Computed values

- CuIrSrBa [R3m]: r2SCAN+rVV10 average interband ε₂ between 800 and 2500 nm 29
- In$_{2}$V$_{3}$TiGe$_{2}$ [P3m1]: HSE06 density of states within about 0.2 eV of the Fermi energy 0.606 states/eV per atom
- WInOF$_{2}$ [P4/mmm]: r2SCAN+U bulk modulus B 114 GPa
- CaSnF6 [R-3], electrons: HSE06 + spin-orbit coupling largest ratio of power factor to scattering time at 300 K 3.5 ×10¹⁰ W/(m K² s), largest ratio of power factor to scattering time at 600 K 9.4 ×10¹⁰ W/(m K² s), largest ratio of power factor to scattering time at 900 K 16 ×10¹⁰ W/(m K² s)